DFT results

Al3As3N8 (space group Pm); PET-OMat-S (machine-learned potential); cell volume (Z = 1) 169.1 Å³
CaTbTl2 (space group P4/mmm); BEEF-vdW; volume of the unit cell 117.0 Å³; number of atoms in the cell 4
Na2ZnSn2S6 (space group Fdd2); rev-vdW-DF2; volume of the conventional unit cell (Z = 8) 2237 Å³
TcRh3 (space group P63/mmc); DFT-PBEsol; unit cell volume (8 atoms) 109.0 Å³; volume per atom 13.63 Å³
Ca2PbI6 (space group C2/m); vdW-DF2; cell volume V (Z = 2) 819.3 Å³
Pb2HgSnSe4 (space group P2/m); DFT-r2SCAN; volume of the conventional unit cell (8 atoms) 219.0 Å³
CuY2ScN (space group P4/mmm); DFT-r2SCAN; volume of the conventional unit cell (5 atoms) 98.69 Å³
ZnZr (space group P-3m1); PET-OMat-S (machine-learned potential); unit cell volume (Z = 2) 80.45 Å³